First-principles data

trigonal intermetallic WCuAl [P3112, trigonal] was studied in EAM (force field), where its volume of the conventional unit cell (9 atoms) equals 139.7 Å³ and its volume per atom equals 15.53 Å³.
rhombohedral Bi2C2In2Zr3 [R-3m, rhombohedral] was studied in r²SCAN, where its volume of the conventional unit cell (hexagonal axes, Z = 3) equals 589.7 Å³.
Within PET-OMAD-S (machine-learned potential), tetragonal Al3GaN2P2 [I4/mmm, tetragonal] is found to have a unit cell volume (16 atoms) of 202.7 Å³.
monoclinic sodium strontium tungsten oxide Na3Sr2WO6 [C2/m, monoclinic] was studied in r2SCAN+U, where its unit cell volume equals 337.9 Å³ and its number of atoms in the cell equals 24.
Within SevenNet-l3i5 (machine-learned potential), trigonal gold indium antimonide AuIn2Sb2 [P-3m1, trigonal] is found to have a unit cell volume of 256.4 Å³ and a number of formula units Z of 2.
Within Tersoff (force field), 4H-Ge [P63/mmc] is found to have a unit cell volume of 181.0 Å³ and a number of atoms in the cell of 8.
Within rev-vdW-DF2, orthorhombic cesium copper iodide CsCu2I3 [Cmcm, orthorhombic] is found to have a volume of the unit cell of 822.5 Å³, a number of formula units Z of 4 and a volume per atom of 34.27 Å³.
Within MACE-MPA-0 (machine-learned potential), orthorhombic zirconium hafnium oxide ZrHfO4 [Cmmm, orthorhombic] is found to have a unit cell volume of 156.5 Å³ and a number of formula units Z of 2.
Within PET-OMat-S (machine-learned potential), trigonal barium yttrium sulfide Ba2YS3 [P-3m1, trigonal] is found to have a volume of the unit cell of 170.2 Å³ and a number of formula units Z of 1.
Within r2SCAN0, Rb3Sc2AlSb3H3 [R3] is found to have a volume of the unit cell (hexagonal axes, 36 atoms) of 1069 Å³.
Within rigid-ion Morse (force field), monoclinic Ge3O8Si [P2/m, monoclinic] is found to have a volume of the unit cell of 109.6 Å³, a number of formula units Z of 1 and a volume per atom of 9.135 Å³.
Within SevenNet-l3i5 (machine-learned potential), rhombohedral AsCl6K2Tl [R3, rhombohedral] is found to have a conventional cell volume (hexagonal axes, Z = 3) of 991.3 Å³.